Calculated properties

r²SCAN gives tetragonal Ba$_2$Fe$_2$OS$_2$F$_2$ (I4/mmm, #139) a Ba RMS displacement per axis at 0 K of 0.037 angstrom, a Fe RMS displacement per axis at 0 K of 0.049 angstrom, an O RMS displacement per axis at 0 K of 0.062 angstrom, a S RMS displacement per axis at 0 K of 0.053 angstrom and a F RMS displacement per axis at 0 K of 0.064 angstrom.

r²SCAN predicts that tetragonal MgPt$_5$P (P4/mmm, #123) has a Mg RMS displacement per axis at 0 K of 0.053 angstrom, a Pt RMS displacement per axis at 0 K of 0.029 angstrom and a P RMS displacement per axis at 0 K of 0.045 angstrom.

r²SCAN+U gives double perovskite Bi$_2$FeCrO$_6$ a Bi RMS displacement per axis at 0 K of 0.032 angstrom, a Fe RMS displacement per axis at 0 K of 0.039 angstrom, a Cr RMS displacement per axis at 0 K of 0.036 angstrom and an O RMS displacement per axis at 0 K of 0.057 angstrom.

r²SCAN predicts that cubic La$_4$Rh$_3$ (I$\bar{4}$3d, #220) has a La RMS displacement per axis at 0 K of 0.041 angstrom and a Rh RMS displacement per axis at 0 K of 0.052 angstrom.

r²SCAN+rVV10 predicts that trigonal BaCa$_2$Bi$_2$ (P$\bar{3}$m1, #164) has a Ba RMS displacement per axis at 0 K of 0.043 angstrom, a Ca RMS displacement per axis at 0 K of 0.056 angstrom and a Bi RMS displacement per axis at 0 K of 0.038 angstrom.

r²SCAN+U predicts that triclinic Sc$_2$V$_3$O$_8$ (P$\bar{1}$, #2) has a Sc RMS displacement per axis at 0 K of 0.040 angstrom, a V RMS displacement per axis at 0 K of 0.037 angstrom and an O RMS displacement per axis at 0 K of 0.053 angstrom.

r²SCAN predicts that cubic LiZrNiGa (F$\bar{4}$3m, #216) has a Li RMS displacement per axis at 0 K of 0.079 angstrom, a Zr RMS displacement per axis at 0 K of 0.035 angstrom, a Ni RMS displacement per axis at 0 K of 0.041 angstrom and a Ga RMS displacement per axis at 0 K of 0.040 angstrom.

r²SCAN+U gives rhombohedral In$_2$AlCrO$_6$ (R3, #146) an In RMS displacement per axis at 0 K of 0.032 angstrom, an Al RMS displacement per axis at 0 K of 0.043 angstrom, a Cr RMS displacement per axis at 0 K of 0.035 angstrom and an O RMS displacement per axis at 0 K of 0.051 angstrom.

r²SCAN predicts that calcium ferrite-type MgAl$_2$O$_4$ has a Mg RMS displacement per axis at 0 K of 0.054 angstrom, an Al RMS displacement per axis at 0 K of 0.041 angstrom and an O RMS displacement per axis at 0 K of 0.049 angstrom.

r²SCAN gives Na2CeCdO4 (#10) a Na RMS displacement per axis at 0 K of 0.067 angstrom, a Ce RMS displacement per axis at 0 K of 0.032 angstrom, a Cd RMS displacement per axis at 0 K of 0.039 angstrom and an O RMS displacement per axis at 0 K of 0.060 angstrom.

r²SCAN+U predicts that orthorhombic Y$_3$VO$_6$ (Cmc2$_1$, #36) has an Y RMS displacement per axis at 0 K of 0.035 angstrom, a V RMS displacement per axis at 0 K of 0.039 angstrom and an O RMS displacement per axis at 0 K of 0.056 angstrom.

r²SCAN gives cubic ZnBe$_3$Te$_4$ (P$\bar{4}$3m, #215) a Zn RMS displacement per axis at 0 K of 0.046 angstrom, a Be RMS displacement per axis at 0 K of 0.071 angstrom and a Te RMS displacement per axis at 0 K of 0.037 angstrom.

r²SCAN+U gives triclinic Co(VO)$_2$(PO$_4$)$_2$·4H$_2$O (P$\bar{1}$, #2) a Co RMS displacement per axis at 0 K of 0.048 angstrom, a V RMS displacement per axis at 0 K of 0.038 angstrom, a H RMS displacement per axis at 0 K of 0.140 angstrom, a P RMS displacement per axis at 0 K of 0.041 angstrom and an O RMS displacement per axis at 0 K of 0.064 angstrom.

r²SCAN gives K6CdF8 (Fm-3m) a K RMS displacement per axis at 0 K of 0.061 angstrom, a Cd RMS displacement per axis at 0 K of 0.041 angstrom and a F RMS displacement per axis at 0 K of 0.070 angstrom.

r²SCAN predicts that Ti2Ni2Sn (P42/mnm) has a Ti RMS displacement per axis at 0 K of 0.044 angstrom, a Ni RMS displacement per axis at 0 K of 0.041 angstrom and a Sn RMS displacement per axis at 0 K of 0.034 angstrom.

r²SCAN predicts that cubic Lu$_2$CdS$_4$ (Fd$\bar{3}$m, #227) has a Lu RMS displacement per axis at 0 K of 0.035 angstrom, a Cd RMS displacement per axis at 0 K of 0.042 angstrom and a S RMS displacement per axis at 0 K of 0.051 angstrom.